DFT results

According to r²SCAN, Sc4Zr3TaN8 (R-3m, No. 166) has an energy above hull of 49 meV/atom, a cohesive energy of 6.96 eV/atom, a states at Fermi level of 0.26 per eV per atom, an unenhanced Sommerfeld coefficient of 9.9 mJ/(mol K²), a density of 6.75 g/cm³ and a formation energy with spin-orbit coupling of -1.996 eV/atom. According to r²SCAN, TiTa3Ru4 (Pmmm, No. 47) has an energy above hull of 69 meV/atom, a cohesive energy of 7.18 eV/atom, a states at Fermi level of 0.86 per eV per atom, an unenhanced Sommerfeld coefficient of 16.16 mJ/(mol K²), a density of 13.4 g/cm³ and a formation energy with spin-orbit coupling of -0.472 eV/atom. According to r2SCAN+rVV10, Y6BiAs4 (Cmcm) has an energy above hull of 0.0 meV/atom, a cohesive energy of 5.26 eV/atom, a states at Fermi level of 0.34 per eV per atom, an unenhanced Sommerfeld coefficient of 8.8 mJ/(mol K²), a density of 5.95 g/cm³ and a formation energy with spin-orbit coupling of -1.544 eV/atom. At the r²SCAN level, CaMgPtSn (Cmc21) shows an energy above hull of 0.0 meV/atom, a cohesive energy of 4.04 eV/atom, a states at Fermi level of 0.36 per eV per atom, an unenhanced Sommerfeld coefficient of 3.36 mJ/(mol K²), a density of 7.08 g/cm³ and a formation energy with spin-orbit coupling of -0.840 eV/atom. In experiments on CdGeP2 (I-42d), the standard entropy is 135.6 J/(mol K). At the r²SCAN level, CdGeP2 chalcopyrite shows a vibrational entropy (50 K) of 15.2 J/(mol K), a vibrational entropy (100 K) of 40.8 J/(mol K), a vibrational entropy (200 K) of 86.0 J/(mol K), a vibrational entropy (298 K) of 119.2 J/(mol K), a vibrational entropy (600 K) of 184.8 J/(mol K) and a vibrational entropy (1000 K) of 234.8 J/(mol K). At the r²SCAN level, SrPd2GeSb (P4/nmm, No. 129) shows an energy above hull of 2 meV/atom, a cohesive energy of 4.06 eV/atom, a states at Fermi level of 0.49 per eV per atom, an unenhanced Sommerfeld coefficient of 5.75 mJ/(mol K²), a density of 7.63 g/cm³ and a formation energy with spin-orbit coupling of -0.775 eV/atom. According to r²SCAN, Bi4Ir2O11 (P-1, No. 2) has a vibrational entropy (50 K) of 46 J/(mol K), a vibrational entropy (100 K) of 129 J/(mol K), a vibrational entropy (200 K) of 284 J/(mol K), a vibrational entropy (298 K) of 408 J/(mol K), a vibrational entropy (600 K) of 670 J/(mol K) and a vibrational entropy (1000 K) of 879 J/(mol K). According to r²SCAN, NbNiAl (Imma, No. 74) has an energy above hull of 0.0 meV/atom, a cohesive energy of 5.39 eV/atom, a states at Fermi level of 0.53 per eV per atom, an unenhanced Sommerfeld coefficient of 3.75 mJ/(mol K²) and a density of 7.06 g/cm³. According to PET-OMAD-S (machine-learned potential), RuAl7 (Cmmm) has a lowest optical phonon at the zone centre (negative if imaginary) of 106.4 cm⁻¹, a mean linear thermal expansion coefficient at 300 K of 20.81 10⁻⁶/K, a mean Grüneisen parameter at 300 K of 2.723, a heat capacity at constant pressure at 300 K of 188.08 J/(mol K) and an entropy at 298.15 K of 207.68 J/(mol K). According to r2SCAN+rVV10, AuGe3Te4 (Imm2) has an energy above hull of 59 meV/atom, a cohesive energy of 3.26 eV/atom, a states at Fermi level of 0.30 per eV per atom, an unenhanced Sommerfeld coefficient of 5.68 mJ/(mol K²), a density of 7.63 g/cm³ and a formation energy with spin-orbit coupling of -0.003 eV/atom. According to r²SCAN, VNiRuPt (Pmmm, No. 47) has an energy above hull of 18 meV/atom, a cohesive energy of 5.67 eV/atom, a states at Fermi level of 0.61 per eV per atom, an unenhanced Sommerfeld coefficient of 5.72 mJ/(mol K²), a density of 12.84 g/cm³ and a formation energy with spin-orbit coupling of -0.341 eV/atom. At the PBEsol+DMFT level, CoPtNiSi3 (Pmm2, No. 25) (-2.4% uniaxial strain along [100]) shows an electronic heat capacity coefficient γ of 8.730 mJ/(mol K²).